Simulation summary

Compound  Symmetry  Method  Result
Sr2CeNb2N6  I4/mmm  r²SCAN  volume of the conventional unit cell 328.2 Å³; number of formula units Z 2
Na2PbHgCl6  R3, No. 146  LDA  volume of the conventional unit cell (hexagonal axes, Z = 3) 734.8 Å³
In2AlGaO6  R3  r²SCAN  volume of the conventional unit cell (hexagonal axes) 317.7 Å³; number of formula units Z 3; volume per atom 10.59 Å³
AlB2-type hafnium diboride  -  BLYP  volume of the conventional unit cell 30.69 Å³; number of atoms in the cell 3; volume per atom 10.23 Å³
Cu2CdSiSe3S  Cm, No. 8  r²SCAN  volume of the conventional unit cell (Z = 2) 343.5 Å³
cadmium monoxide  I4/m, No. 87  MACE-MPA-0 (machine-learned potential)  volume of the conventional unit cell 324.0 Å³; number of formula units Z 8
NbSBr2  C2, No. 5  rev-vdW-DF2  volume of the conventional unit cell 417.9 Å³; number of atoms in the cell 16; volume per atom 26.12 Å³
CaYSi2Te6  P312, No. 149  r2SCAN+rVV10  volume of the conventional unit cell (10 atoms) 326.0 Å³; volume per atom 32.60 Å³
Pb2SnSTe2  P3m1, No. 156  TPSSh  volume of the conventional unit cell (6 atoms) 185.9 Å³
scandium orthovanadate  C2/m, No. 12  r2SCAN+rVV10  volume of the conventional unit cell 629.8 Å³; number of atoms in the cell 48; volume per atom 13.12 Å³
BaPb(AsO4)2  P321  r²SCAN  volume of the conventional unit cell (12 atoms) 184.4 Å³; volume per atom 15.37 Å³
ScBN2  C2/m  GGA-PBEsol  volume of the conventional unit cell 144.7 Å³; number of formula units Z 4
Na3FeO3  Cc  r2SCAN+U  volume of the conventional unit cell 765.5 Å³; number of atoms in the cell 56
BiVTcO6  P1  HSE  volume of the conventional unit cell (9 atoms) 133.3 Å³; volume per atom 14.81 Å³
MoSiO5  P21  r2SCAN+rVV10  volume of the conventional unit cell (Z = 10) 894.6 Å³
gamma2-Mn5Al8  R3m, No. 160  r²SCAN  volume of the conventional unit cell (hexagonal axes) 1129 Å³; number of atoms in the cell 78